DFT results

- TmCu2Ge2 (I4/mmm): r2SCAN plasma energy 4.7 eV, root mean square Fermi speed 0.85 ×10⁶ m/s, coupling weighted logarithmic mean phonon energy 13 meV, coupling weighted root mean square phonon energy 16 meV, lambda times mean square phonon energy 66 meV², phonon energy below which half of lambda lies 11 meV
- orthorhombic SrPdGa₃ (Cmcm, #63): r2SCAN plasma energy 4.1 eV, root mean square Fermi speed 0.69 ×10⁶ m/s, states of both spins at Fermi level 0.27 per eV per atom, electron phonon coupling lambda 0.32, transport electron phonon coupling 0.32, phonon energy below which half of the transport coupling lies 14 meV
- HfNiAu (I4mm): r2SCAN plasma energy 4.4 eV, root mean square Fermi speed 0.59 ×10⁶ m/s, coupling weighted logarithmic mean phonon energy 13 meV, coupling weighted root mean square phonon energy 15 meV, lambda times mean square phonon energy 50 meV², phonon energy below which half of lambda lies 15 meV
- cubic NiGaSn (F-43m, #216): PBEsol with spin–orbit coupling plasma energy 7.1 eV, root mean square Fermi speed 1.00 ×10⁶ m/s, coupling weighted logarithmic mean phonon energy 14 meV, coupling weighted root mean square phonon energy 17 meV, lambda times mean square phonon energy 97 meV², phonon energy below which half of lambda lies 16 meV
- orthorhombic NdRhSi₂ (Cmcm, #63): r2SCAN plasma energy (a) 5.3 eV, plasma energy (b) 3.0 eV, plasma energy (c) 6.0 eV
- Rh2Ge (Pnma): r2SCAN plasma energy 3.0 eV, root mean square Fermi speed 0.24 ×10⁶ m/s, states of both spins at Fermi level 0.81 per eV per atom, electron phonon coupling lambda 0.48, transport electron phonon coupling 0.48, phonon energy below which half of the transport coupling lies 16 meV
- SrNiGe (Pnma): r2SCAN plasma energy (a) 1.6 eV, plasma energy (b) 3.0 eV, plasma energy (c) 2.6 eV
- orthorhombic Ca₂Ni₇P₄ (Pmn2₁, #31): PBEsol plasma energy (a) 2.7 eV, plasma energy (b) 1.5 eV, plasma energy (c) 1.2 eV
- tetragonal ordered Hf₀.₅Ti₀.₅N (P4/mmm, #123): PBEsol with spin–orbit coupling plasma energy (a) 7.9 eV, plasma energy (c) 7.9 eV